compound; symmetry; theory; Kurtz–Perry effective second-harmonic generation coefficient dKP [pm/V]; maximum SHG coefficient d for parallel pump and harmonic polarizations [pm/V]; Miller's rule coefficient Δ [pm/V]
Cu₃TaTe₂S₂; Cmm2; r²SCAN; 15.8; 23.6; 0.066
indium(III) selenide; Cc; r²SCAN; 55.7; 103; 0.257
ZnGa₄As₄S; R3m; r²SCAN; 66.5; 91.0; 0.089
NdGa3(BO3)4; R32; r²SCAN; 1.53; 2.22; 0.115
Sr3As4; Fdd2; r²SCAN; 31.7; 45.1; 0.048
barium trisulfide; P2₁2₁2; r²SCAN; 2.12; 2.89; 0.022
Sr₂SnS₄; Ama2; r²SCAN; 10.1; 15.8; 0.181
Cu2InAlSeS3; P1; r²SCAN; 19.7; 43.5; 0.080
Mg4CdS5; I-4m2; r²SCAN; 2.76; 3.78; 0.097
Cu₂GaAlSe₂S₂; C2; r²SCAN; 10.2; 17.2; 0.041
InGaHfF₆; C2; r²SCAN; 0.64; 0.94; 0.120
molybdenum(VI) oxide; Pna2₁; r²SCAN; 4.68; 11.4; 0.059
CH₃NH₃AsO₂·H₂O; P2₁; r²SCAN; 0.30; 0.50; 0.076
Pb4Zr3TiO12; P1; r²SCAN; 5.81; 10.0; 0.053
strontium gallate; P2₁; r²SCAN; 0.46; 0.74; 0.045
ZnIn₂TeSe₃; P1; r²SCAN; 45.6; 74.3; 0.174